Computed values

Compound & Space group & Functional & Result \\
\hline
thoreaulite (SnTa$_{2}$O$_{6}$) & - & HSEsol & cell volume 455.8 Å³; number of atoms in the cell 36 \\
cubic ScCo$_{2}$Hf & Fm-3m & DFT-PBEsol & cell volume 238.1 Å³; number of atoms in the cell 16 \\
monoclinic AuSbO$_{3}$ & C2/m & r2SCAN+rVV10 & cell volume (20 atoms) 303.8 Å³ \\
SnTiSi2O8 & Pmmm & DFT-PBE & cell volume (12 atoms) 119.0 Å³; volume per atom 9.913 Å³ \\
trigonal W$_{4}$S$_{7}$Se & P3m1 & PBE+D3(BJ) & cell volume 212.6 Å³; number of formula units Z 1; volume per atom 17.71 Å³ \\
triclinic BaBiCuF$_{7}$ & P-1 & DFT-r2SCAN & cell volume (Z = 4) 574.0 Å³; volume per atom 14.35 Å³ \\
orthorhombic YInAsBr$_{3}$ & Pmmm & WC & cell volume 182.3 Å³; number of formula units Z 1; volume per atom 30.38 Å³ \\
orthorhombic TiVCl$_{6}$ & Fdd2 & DFT-PBE & cell volume (Z = 8) 1615 Å³ \\
tetragonal MoIr & P4/mmm & DFT-r2SCAN & cell volume 29.50 Å³; number of formula units Z 1 \\
cubic Ti$_{3}$AlB & Pm-3m & PET-OMat-S (machine-learned potential) & cell volume (5 atoms) 77.78 Å³ \\
tetragonal Ho$_{5}$In$_{3}$ & I422 & DFT-r2SCAN & cell volume 2240 Å³; number of formula units Z 10; volume per atom 28.00 Å³ \\
orthorhombic LiInTe$_{2}$ & Pnnm & DFT-PBEsol & cell volume (Z = 2) 213.2 Å³ \\
Nb3Ru & Pm-3n & DFT (LDA) & cell volume (Z = 2) 130.3 Å³ \\
lorandite (TlAsS$_{2}$) & - & DFT-PBE & cell volume 928.0 Å³; number of formula units Z 8 \\
tetragonal SrCuSF & P4/nmm & DFT-PBEsol & cell volume (Z = 2) 129.9 Å³ \\
trigonal WGaBiO6 & No. 149 & DFT-r2SCAN & cell volume (9 atoms) 114.1 Å³ \\
rhombohedral Li$_{3}$In$_{3}$Rh$_{4}$F$_{24}$ & R-3 & DFT-PBEsol & cell volume (hexagonal axes, Z = 3) 1223 Å³; volume per atom 11.99 Å³ \\
trigonal SiC & P3m1 & DFT-PBEsol & cell volume (Z = 6) 127.1 Å³ \\
Lu2CdS4 & I-42d & DFT-r2SCAN & cell volume (Z = 4) 645.1 Å³ \\
hexagonal Ti$_{2}$NI & P-6m2 & DFT-PBE & cell volume (Z = 1) 62.25 Å³ \\
monoclinic CrIr$_{2}$ & C2/m & DFT-PBEsol & cell volume (Z = 4) 157.5 Å³; volume per atom 13.13 Å³ \\
tetragonal V$_{3}$Ni$_{12}$Al & P4/mmm & DFT-r2SCAN & cell volume 174.9 Å³; number of formula units Z 1 \\
tetragonal Nb$_{3}$RuMo$_{4}$ & P4/mmm & rMS-RPBEl & cell volume 129.3 Å³; number of formula units Z 1 \\
spinel MgSc$_{2}$S$_{4}$ & - & DFT-r2SCAN & cell volume (56 atoms) 1212 Å³; volume per atom 21.64 Å³ \\
monoclinic Fe$_{4}$CoSb$_{2}$Te$_{2}$ & Cm & DFT-r2SCAN & cell volume (Z = 2) 352.6 Å³ \\
tetragonal TaZrC$_{2}$ & P4/mmm & DFT (LDA) & cell volume (Z = 1) 45.91 Å³ \\
rhombohedral NH$_{4}$Cl$_{3}$ & R3m & r2SCAN+D4 & cell volume (hexagonal axes) 326.9 Å³; number of atoms in the cell 24; volume per atom 13.62 Å³ \\
4H-SnS2 & P63mc & PBE+D3(BJ) & cell volume (6 atoms) 135.4 Å³; volume per atom 22.57 Å³ \\
tetragonal CdHgOTe & P-4 & MACE-MPA-0+D3(BJ) (machine-learned potential) & cell volume 388.9 Å³; number of formula units Z 4 \\
monoclinic Cu$_{3}$MoO$_{3}$ & C2/m & DFT-r2SCAN & cell volume (84 atoms) 1079 Å³ \\
rhombohedral Pb$_{3}$Sn$_{2}$O$_{7}$ & R-3c & DFT-PBEsol & cell volume (hexagonal axes) 4787 Å³; number of formula units Z 18 \\
monoclinic BiFe$_{2}$SbO$_{6}$ & Cm & r2SCAN+U & cell volume 269.6 Å³; number of formula units Z 2 \\